Calculated properties

- Ni2CoSb [P4/mmm]: r2SCAN hull distance 148 meV atom⁻¹, cohesive energy per atom 4.14 eV/atom, D(E_F) 0.31 per eV per atom, Sommerfeld parameter γ from the bare DOS at E_F 2.92 mJ/(mol K²), ρ 9.74 g/cm³, E_form (SOC) 0.013 eV/atom